{"compound": "AgPaCl₆", "space_group": "C2/m", "method": "r2SCAN+SOC", "magnitude of the valence-band spin splitting [meV]": 0.00, "valence-band spin-splitting coefficient α [eV Å]": 0.00, "magnitude of the conduction-band spin splitting [meV]": 0.00, "conduction-band spin-splitting coefficient α [eV Å]": 0.00}